monoclinic TaI3Br in C2/m
functional: r2SCAN+rVV10
density: 6.14 g/cm³
energy above competing phases: 11 meV/atom
cohesive energy: 3.50 eV/atom

tetragonal Na2BrF in P4/mmm
functional: PBEsol
bulk modulus: 27 GPa

cubic Cu in Fm-3m
functional: PBEsol
lattice constant a: 3.562 Å
density: 9.337 g/cm³
mean distance to the nearest neighbour: 2.519 Å
shortest distance from Cu to its first shell of neighbours: 2.519 Å
longest distance from Cu to its first shell of neighbours: 2.519 Å
expt.: a = 3.615 Å (polycrystal, electropolished, commercial-purity copper M1, X-ray diffraction), density = 8960 kg/m³ (at STP)

In2SeS, two-dimensional crystal, bilayer, parallel stacking, S over Se
functional: r2SCAN+D3(BJ)
binding energy of the two layers: 0.151 J/m²

tetragonal OsSrSi in P4/nmm
functional: r2SCAN
density: 6.74 g/cm³
cohesive energy: 5.33 eV/atom
states at Fermi level: 0.31 per eV per atom

hexagonal ScCaSiH in P-6m2
functional: PET-MAD-S 1.6 (machine-learned potential)
lowest optical phonon at the zone centre (negative if imaginary): 151.6 cm⁻¹

BaAg2S2 in P-3m1
functional: PET-OMat-S (machine-learned potential)
energy of formation: -0.9 eV/atom

LiTlAs2O6 in P-3
functional: r2SCAN+rVV10
shear modulus: 36 GPa
Young's modulus: 90 GPa

trigonal K2Sb2Al2O7 in P-3m1
functional: PBEsol
remark: without LO-TO splitting
top optical phonon: 987 cm-1

USb2O6 in C2/m
functional: r2SCAN+D4
exfoliation energy: 32.3 meV/Å²

tetragonal SrN6 in I4/mmm
functional: r2SCAN
energy of formation: -0.2 eV/atom
expt.: SrN6 (Fddd): formation enthalpy = 8.8 kJ/mol (298 K)

hexagonal MoSi2P4 in P63/mmc
functional: r2SCAN
energy of formation: -0.4 eV/atom

BiTaO2F4 in I-4m2
functional: HSE06, on the structure from r2SCAN, of the electrons alone, at long wavelengths
birefringence in HSE06: 0.309
refractive index in HSE06: 1.923

Cs2Dy4O7 in P-31m
functional: r2SCAN
density: 7.18 g/cm³
energy above competing phases: 45 meV/atom

hexagonal BiZnCu6 in P-6m2
functional: AM05
density of states within about 0.4 eV of the Fermi level: 0.298 states/eV per atom

Sr2Fe2OSe2F2 in I4/mmm
functional: r2SCAN
shear modulus: 40 GPa
Young's modulus: 101 GPa